- SnGe2O6 in C2: MACE-MPA-0 (machine-learned potential) unit-cell volume 282.9 Å³, number of atoms in the cell 18
- LiAgPuO4 in Imma: r2SCAN unit-cell volume 379.7 Å³, number of formula units Z 4
- Ni4Al3 in R-3: r2SCAN unit-cell volume (hexagonal axes) 483.8 Å³, number of formula units Z 6, volume per atom 11.52 Å³
- VMoGeSi3 in Amm2: PBEsol unit-cell volume (12 atoms) 160.1 Å³
- TaNiCuSi2 in I-4m2: r2SCAN unit-cell volume 129.3 Å³, number of formula units Z 2, volume per atom 12.93 Å³
- Ga4Al4P7As in P3m1: PET-OMAD-S (machine-learned potential) unit-cell volume (16 atoms) 329.5 Å³
- K2HgBr2Cl2 in C2/m: PBEsol unit-cell volume 430.6 Å³, number of formula units Z 2
- W3MoRe2C6 in P-6: r2SCAN unit-cell volume 122.8 Å³, number of formula units Z 1, volume per atom 10.23 Å³
- PdF2 in Pa-3: r2SCAN unit-cell volume 151.6 Å³, number of atoms in the cell 12
- epsilon-Ag3Sn in Pmmn: r2SCAN unit-cell volume (8 atoms) 150.5 Å³
- SrYScTe4 in Pnma: HSE06+D3 unit-cell volume 860.2 Å³, number of formula units Z 4, volume per atom 30.72 Å³
- Sc2In2As3N in I4/mmm: r2SCAN unit-cell volume (16 atoms) 316.6 Å³